{"compound": "triclinic Ta3Ti2VC6", "space_group": "P-1", "system": "neutral interstitial nitrogen (N_i), 24-atom host supercell, chemical potentials taken from the elemental phases", "method": "LDA", "remark": "doubtful: it includes the strain energy of another functional's geometry", "E_form [eV]": 2.79}
{"compound": "rhombohedral Sc4CoZnGa2", "space_group": "R-3m", "system": "neutral cobalt antisite on the zinc site (Co_Zn), 32-atom host supercell, chemical potentials taken from the elemental phases", "method": "MACE-MPA-0 (machine-learned potential)", "E_form [eV]": 0.29}
{"compound": "tetragonal ThRuSi3", "space_group": "I4mm", "system": "neutral ruthenium antisite on the thorium site (Ru_Th), 25-atom host supercell, chemical potentials taken from the elemental phases", "method": "HSE06", "remark": "doubtful: it includes the strain energy of another functional's geometry", "E_form [eV]": 4.27}
{"compound": "orthorhombic Zn4S2SeTe", "space_group": "Pmm2", "system": "neutral selenium vacancy defect (Vac_Se), 32-atom host supercell, chemical potentials taken from the elemental phases", "method": "PBEsol", "E_form [eV]": 3.23}
{"compound": "orthorhombic TiWB2", "space_group": "Amm2", "system": "neutral tungsten antisite on the titanium site (W_Ti), 28-atom host supercell, chemical potentials taken from the elemental phases", "method": "r2SCAN+SOC", "E_form [eV]": 1.49}
{"compound": "tetragonal Na6S2O9", "space_group": "I4/mmm", "system": "neutral sulfur vacancy defect (Vac_S), 34-atom host supercell, chemical potentials taken from the elemental phases", "method": "PBEsol", "E_form [eV]": 14.03}
{"compound": "orthorhombic FeIrB", "space_group": "Fdd2", "system": "neutral interstitial carbon (C_i), 24-atom host supercell, chemical potentials taken from the elemental phases", "method": "HSE06", "remark": "doubtful: it includes the strain energy of another functional's geometry", "E_form [eV]": 2.95}
{"compound": "Hf5Ge3", "space_group": "P63/mcm", "system": "neutral Ge vacancy, Ge-rich", "method": "r2SCAN", "E_form [eV]": 4.04}
{"compound": "BaP2O6", "space_group": "P212121", "system": "neutral Ba vacancy, Ba-rich", "method": "r2SCAN", "E_form [eV]": 12.84}
{"compound": "orthorhombic Zr3Mn2Ga6", "space_group": "Pmmn", "system": "neutral zirconium vacancy defect (Vac_Zr), 2a position, fractional coordinates 0.25, 0.25, 0.23, zirconium-rich environment", "method": "r2SCAN", "E_form [eV]": 2.32}
{"compound": "orthorhombic Ti5Ge3", "space_group": "Fmmm", "system": "neutral titanium vacancy defect (Vac_Ti) (14-fold site), 32-atom simulation cell, Ti-rich chemical potentials", "method": "r2SCAN", "E_form [eV]": 2.34}
{"compound": "rhombohedral Sc2Co3Al", "space_group": "R-3m", "system": "neutral interstitial boron (B_i), 24-atom host supercell, chemical potentials taken from the elemental phases", "method": "r2SCAN", "E_form [eV]": 0.02}
{"compound": "orthorhombic indium titanate", "space_group": "Pnma", "system": "neutral titanium vacancy defect (Vac_Ti), titanium-rich environment", "method": "r2SCAN", "E_form [eV]": 14.04}
{"compound": "In4Ga2As5Sb", "space_group": "P1", "system": "neutral As vacancy (site 1 of 5), 24-atom cell, from the pure elements", "method": "PBEsol", "E_form [eV]": 2.23}
{"compound": "TiSn2O4", "space_group": "P42/mbc", "system": "neutral O vacancy, site 8g at 0.34 0.84 0.25, O-rich", "method": "r2SCAN", "E_form [eV]": 4.30}
{"compound": "half-Heusler ScPtSb", "system": "neutral antimony vacancy defect (Vac_Sb), antimony-rich environment", "method": "r2SCAN", "remark": "ends as Pt on Sb's site beside a vacancy of Pt", "E_form [eV]": 4.21}
{"compound": "monoclinic Ga4Al3As7", "space_group": "C2", "system": "neutral arsenic vacancy defect (Vac_As) (site 4 of 4), 56-atom host supercell, chemical potentials taken from the elemental phases", "method": "LDA", "remark": "doubtful: it includes the strain energy of another functional's geometry", "E_form [eV]": 3.78}
{"compound": "rhombohedral Sr6Ga5N", "space_group": "R-3c", "system": "neutral strontium vacancy defect (Vac_Sr), 24-atom host supercell, chemical potentials taken from the elemental phases", "method": "SevenNet-0 (machine-learned potential)", "E_form [eV]": 1.30}
{"compound": "hexagonal Y8CoIn3", "space_group": "P6_3mc", "system": "neutral cobalt antisite on the indium site (Co_In), 24-atom host supercell, chemical potentials taken from the elemental phases", "method": "PET-OMat-S (machine-learned potential)", "E_form [eV]": 1.23}
{"compound": "orthorhombic Sr2Pt4Ga3Bi", "space_group": "C222", "system": "neutral strontium vacancy defect (Vac_Sr), 30-atom host supercell, chemical potentials taken from the elemental phases", "method": "r2SCAN+SOC", "remark": "doubtful: it includes the strain energy of another functional's geometry", "E_form [eV]": 3.78}
{"compound": "orthorhombic BaFeF4", "space_group": "Cmc2_1", "system": "neutral iron vacancy defect (Vac_Fe), iron-rich environment", "method": "r2SCAN", "E_form [eV]": -0.55}
{"compound": "tetragonal nickel monoaluminide", "space_group": "I4_1/amd", "system": "neutral interstitial oxygen (O_i), 36-atom simulation cell, Ni-rich chemical potentials", "method": "PBEsol", "E_form [eV]": -0.60}
{"compound": "tetragonal TiCrAl6", "space_group": "P4/mmm", "system": "neutral aluminum antisite on the titanium site (Al_Ti), 32-atom host supercell, chemical potentials taken from the elemental phases", "method": "r2SCAN", "remark": "doubtful: it includes the strain energy of another functional's geometry", "E_form [eV]": 2.72}
{"compound": "tetragonal Pb7SeTe6", "space_group": "I4/mmm", "system": "neutral tellurium antisite on the lead site (Te_Pb) (site 2 of 4), 28-atom host supercell, chemical potentials taken from the elemental phases", "method": "SevenNet-0 (machine-learned potential)", "E_form [eV]": 1.11}